Calculated properties

formula & space group & method & result \\
\hline
RhNiCoTi & #47 & r2SCAN+SOC & titanium orbital moment m$_{orb}$ for S ∥ a -0.003 μB; cobalt orbital moment m$_{orb}$ for S ∥ a 0.072 μB; nickel orbital moment m$_{orb}$ for S ∥ a 0.008 μB \\
Cu2 Ge4 Nb1 V1 & P4mm & r2SCAN+SOC & local orbital moment on V for spin quantisation along the c axis -0.003 μB; vanadium orbital moment m$_{orb}$ for S ∥ a -0.002 μB \\
CuRh$_{2}$Fe & #123 & r2SCAN+SOC & local orbital moment on Cu for spin quantisation along the c axis 0.004 μB \\
Co$_{2}$Nb$_{4}$C & #227 & r2SCAN+SOC & cobalt orbital moment m$_{orb}$ for S ∥ a 0.091 μB \\
RhFeSe$_{2}$ & #115 & r2SCAN+SOC & selenium orbital moment m$_{orb}$ for S ∥ a 0.001 μB; local orbital moment on Se for spin quantisation along the c axis 0.003 μB \\